r2SCAN meta-GGA gives BeCdSi2P4 (I-4) a ΔHf of -0.32 eV per atom. DFT (PBEsol) gives Sr4CaCu (P4/mmm) a ΔHf of 0.04 eV per atom. revPBE gives NbF5 (C2/m) (remark: it relaxed far from the starting structure) a ΔHf of -3.06 eV per atom. Experiment gives it a formation enthalpy of -1813.8 kJ/mol (298 K). r2SCAN meta-GGA gives a random substitutional alloy of Zr5Ge1.5Ir1.5 (P63/mcm) a ΔHf of -0.78 eV per atom. r2SCAN meta-GGA predicts that Fe6ZnAl (Amm2) has a ΔHf of -0.07 eV per atom. r2SCAN+U predicts that NiMn5O4(BO3)2 (Pmc21) has a ΔHf of -2.14 eV per atom. PBE0 predicts that Ra6LuAc(BO3)6 (R-3) has a ΔHf of -2.91 eV per atom. r2SCAN meta-GGA predicts that ScMgTi2N (P4/mmm) has a ΔHf of -0.79 eV per atom. r2SCAN meta-GGA gives Mn3CoB4 (Cmc21) a ΔHf of -0.39 eV per atom. r2SCAN meta-GGA gives Be2Zn3S5 (R3m) a ΔHf of -1.03 eV per atom. AM05 gives ScVO3 (R-3) (remark: doubtful: it includes the strain energy of another functional's geometry) a ΔHf of -2.91 eV per atom. HSE06 hybrid DFT predicts that LaLi5 (F-43m) has a ΔHf of 0.06 eV per atom.